{"compound": "MnRhCoAl", "space_group": "P4₂/mmc", "method": "r²SCAN", "volume [Å³/atom]": 13}
{"compound": "HfTiVN₃", "space_group": "P3m1", "method": "r²SCAN", "volume [Å³/atom]": 10}
{"compound": "Ag₂CuF₄", "space_group": "C2/m", "method": "r²SCAN", "volume [Å³/atom]": 13}
{"compound": "Li3Ni10Mn2O16", "space_group": "P2221", "method": "r2SCAN+U", "volume [Å³/atom]": 9}
{"compound": "Cu₃Al", "space_group": "I4/mmm", "method": "HSE12", "volume [Å³/atom]": 12}
{"compound": "Ca₂Rh₃Sb", "space_group": "R-3m", "method": "HSE", "volume [Å³/atom]": 19}
{"compound": "SnSi₅As₈", "space_group": "Pm", "method": "GGA-PBEsol", "volume [Å³/atom]": 23}
{"compound": "LaZnO₂", "space_group": "P-1", "method": "r²SCAN", "volume [Å³/atom]": 15}
{"compound": "Zr2Ga2AlC4", "space_group": "P63/mmc", "method": "r²SCAN", "volume [Å³/atom]": 12}
{"compound": "La2Rh6Sb", "space_group": "C2/m", "method": "r²SCAN", "volume [Å³/atom]": 19}
{"compound": "Cd₂Ge₂As₃P", "space_group": "C2", "method": "r2SCAN+rVV10", "volume [Å³/atom]": 24}
{"compound": "Ir₄Ni₂AlIn₅", "space_group": "I4/mmm", "method": "MACE-MPA-0 (machine-learned potential)", "volume [Å³/atom]": 16}